First-principles data

With DFT-r2SCAN, we obtain for LaRhGa5 in No. 123 a colour parameter L* of 82, an a* of -2, a b* (CIELAB color) of 3 and a C* (CIELAB color) of 3.

Calculations on MgPdZn2Ga in No. 63 with DFT-r2SCAN yield a colour parameter L* of 85, an a* of -3, a b* (CIELAB color) of 1 and a C* (CIELAB color) of 3.

Calculations on Zr3PdO in Cmcm with DFT-r2SCAN yield a colour parameter L* of 81, an a* of -2, a b* (CIELAB color) of 4 and a C* (CIELAB color) of 4.

Calculations on Sc4ZrSb5 in No. 71 with r2SCAN+rVV10 yield a colour parameter L* of 72, an a* of 0.00, a b* (CIELAB color) of 0.00 and a C* (CIELAB color) of 0.00.

Calculations on Sc2MgZn3 in P4/mmm with DFT-r2SCAN yield a colour parameter L* of 80, an a* of 1, a b* (CIELAB color) of 4 and a C* (CIELAB color) of 4.

With DFT-r2SCAN, we obtain for Rb4CoH6 in No. 229 a colour parameter L* of 16, an a* of 13, a b* (CIELAB color) of -12 and a C* (CIELAB color) of 18.

With DFT-r2SCAN, we obtain for Hf2NbRh in No. 123 a colour parameter L* of 80, an a* of 1, a b* (CIELAB color) of 11 and a C* (CIELAB color) of 11.

Calculations on Sc2VC2 in No. 15 with DFT-r2SCAN yield a colour parameter L* of 66, an a* of -1, a b* (CIELAB color) of -6 and a C* (CIELAB color) of 6.

Calculations on Hf6TiSb2 in No. 189 with DFT-r2SCAN yield a colour parameter L* of 79, an a* of -1, a b* (CIELAB color) of 7 and a C* (CIELAB color) of 7.

Calculations on Sc2Sb in I4/mmm with DFT-r2SCAN yield a colour parameter L* of 65, an a* of 2, a b* (CIELAB color) of -8 and a C* (CIELAB color) of 8.

Calculations on Y3Sb2S in Immm with r2SCAN+rVV10 yield a colour parameter L* of 65, an a* of -2, a b* (CIELAB color) of -2 and a C* (CIELAB color) of 3.

Calculations on NbWRhIr in I-4m2 with DFT-r2SCAN yield a colour parameter L* of 82, an a* of -2, a b* (CIELAB color) of 0.00 and a C* (CIELAB color) of 2.